Computed values

Calculations on Al1 Ga1 Zn2 [P4/mmm] with r2SCAN, from the Fermi surface yield a mean intraband plasma frequency of 11.68 eV. With r2SCAN, from the Fermi surface, we obtain for Pt5 Si3 [Pbam] a mean intraband plasma frequency of 3.68 eV. Calculations on Bi2 F3 O1 [Pn3̄m] with r2SCAN+rVV10, from the Fermi surface yield a mean intraband plasma frequency of 3.15 eV. With r2SCAN, from the Fermi surface, we obtain for B10 Be2 Sc1 Zr5 [Amm2] a mean intraband plasma frequency of 4.38 eV. Calculations on Sn2WS2 [P-6m2] with r2SCAN, from the Fermi surface yield a mean intraband plasma frequency of 6.69 eV. Calculations on Sc1 Se1 Te1 [Cmcm] with r2SCAN+rVV10, from the Fermi surface yield a mean intraband plasma frequency of 3.42 eV.